DFT results

Within r2SCAN+rVV10, rhombohedral Sr₁₂As₆N (R3̄) is found to have a hull distance of 89 meV/atom, an energy of cohesion of 3.57 eV per atom and a density of 3.94 g/cm3.
Within r2SCAN+rVV10, monoclinic Sr₃In₂Cl₈ (C2/m) is found to have a hull distance of 112 meV/atom, an energy of cohesion of 3.89 eV per atom and a density of 2.84 g/cm3.
Within r2SCAN meta-GGA, triclinic LiGeSe₂ (P1̄) is found to have a hull distance of 0.0 meV/atom, an energy of cohesion of 3.37 eV per atom and a density of 4.14 g/cm3. Experiment gives LiGeSe2 (triclinic) a density of 4.255 g/cm³ (X-ray density).
Within r2SCAN meta-GGA, CdPuF5 (C2/c) is found to have a hull distance of 125 meV/atom, an energy of cohesion of 4.58 eV per atom, a density of 5.93 g/cm3 and an E_form (SOC) of -3.299 eV per atom.
Within r2SCAN meta-GGA, trigonal Ba₃SrBe₂O₆ (P3̄m1) is found to have a hull distance of 92 meV/atom, an energy of cohesion of 5.53 eV per atom and a density of 4.90 g/cm3.
Within r2SCAN+rVV10, monoclinic RbNaAuAs (P2₁/m) is found to have a hull distance of 32 meV/atom, an energy of cohesion of 2.75 eV per atom, a density of 5.83 g/cm3 and an E_form (SOC) of -0.534 eV per atom.
monoclinic Rb₂Ag₂CaBr₆ (C2/m) was studied in r2SCAN+rVV10, where its hull distance equals 68 meV/atom, its energy of cohesion equals 3.20 eV per atom and its density equals 4.08 g/cm3.
Rb2AgPu3O12 (R-3m) was studied in r2SCAN+U, where its hull distance equals 101 meV/atom and its density equals 6.41 g/cm3.
Ba3Y2MoO9 (P-3m1) was studied in r2SCAN meta-GGA, where its hull distance equals 9 meV/atom, its energy of cohesion equals 6.22 eV per atom and its density equals 5.93 g/cm3.
CaMn2Bi2 (P21/m) was studied in r2SCAN meta-GGA, where its hull distance equals 33 meV/atom, its energy of cohesion equals 3.01 eV per atom, its density equals 7.12 g/cm3 and its E_form (SOC) equals -0.360 eV per atom.
tetragonal PbBiS₂F (P4/nmm) was studied in r2SCAN+rVV10, where its hull distance equals 5 meV/atom, its energy of cohesion equals 3.68 eV per atom, its density equals 7.38 g/cm3 and its E_form (SOC) equals -1.015 eV per atom.
Within r2SCAN+U, CaCuMgF6 (C2/c) is found to have a hull distance of 46 meV/atom and a density of 3.52 g/cm3.
Within r2SCAN+U+rVV10, C12H20Ca2CuN6O22 (P-1) is found to have a hull distance of 253 meV/atom and a density of 2.10 g/cm3.
triclinic C₁₂H₁₄N₂O₁₀U (P1̄) was studied in r2SCAN+rVV10, where its hull distance equals 170 meV/atom, its energy of cohesion equals 5.12 eV per atom, its density equals 2.36 g/cm3 and its E_form (SOC) equals -0.777 eV per atom.
rhombohedral AgAsSe₂ (R3̄) was studied in r2SCAN+rVV10, where its hull distance equals 0.0 meV/atom, its energy of cohesion equals 3.05 eV per atom and its density equals 5.92 g/cm3.
triclinic PdScF₆ (P1̄) was studied in r2SCAN meta-GGA, where its hull distance equals 61 meV/atom, its energy of cohesion equals 4.48 eV per atom and its density equals 4.07 g/cm3.
Within r2SCAN+rVV10, monoclinic NaBi(IO₃)₄ (Cc) is found to have a hull distance of 0.0 meV/atom, an energy of cohesion of 3.13 eV per atom, a density of 5.62 g/cm3 and an E_form (SOC) of -0.661 eV per atom.
Within r2SCAN+U, monoclinic Mn₂Nb₃VO₁₂ (Pc) is found to have a hull distance of 8 meV/atom and a density of 5.09 g/cm3.
Within r2SCAN meta-GGA, K2Ag2TeO6 (C2/m) is found to have a hull distance of 19 meV/atom, an energy of cohesion of 3.46 eV per atom, a density of 4.94 g/cm3 and an E_form (SOC) of -1.023 eV per atom.
monoclinic NaCrNpO₆ (C2/c) was studied in r2SCAN meta-GGA, where its hull distance equals 150 meV/atom, its energy of cohesion equals 5.23 eV per atom, its density equals 5.68 g/cm3 and its E_form (SOC) equals -2.390 eV per atom.
Within r2SCAN meta-GGA, Ca4YbO(BO3)3 (Cm) is found to have a hull distance of 9 meV/atom, an energy of cohesion of 6.36 eV per atom, a density of 3.97 g/cm3 and an E_form (SOC) of -3.178 eV per atom.
tetragonal TlBa₂PuF₈ (I4̄m2) was studied in r2SCAN+U, where its hull distance equals 21 meV/atom and its density equals 6.45 g/cm3.
Within r2SCAN+rVV10, tetragonal C₆H₄ClOTl (I4̄) is found to have a hull distance of 294 meV/atom, an energy of cohesion of 4.97 eV per atom, a density of 3.21 g/cm3 and an E_form (SOC) of -0.176 eV per atom.
monoclinic Rb₂Sr₂NpO₆ (C2/m) was studied in r2SCAN meta-GGA, where its hull distance equals 13 meV/atom, its energy of cohesion equals 5.20 eV per atom, its density equals 5.12 g/cm3 and its E_form (SOC) equals -2.818 eV per atom.